Computed values

With r2SCAN + spin-orbit coupling, we obtain for Ba2CaGa2P4 (C2/m) (remark: The undoped crystal's own electrons and holes change the coefficient by 10 μV/K or more up to 10¹⁹ per cm³ at 600 K and up to 10²⁰ at 900 K, and the second set's often at heavier doping and lower temperature too. Those values, of which some even have their sign reversed, hang on the gap, and on giving electrons and holes the same relaxation time. r2SCAN usually makes a gap too narrow. HSE06 gives these bands a gap of 0.86 eV) an undoped conductivity σ divided by scattering time τ at 300 K of 0.00031 ×10¹⁸ per Ω m s, an undoped conductivity σ divided by scattering time τ at 600 K of 0.11 ×10¹⁸ per Ω m s and an undoped conductivity σ divided by scattering time τ at 900 K of 0.93 ×10¹⁸ per Ω m s.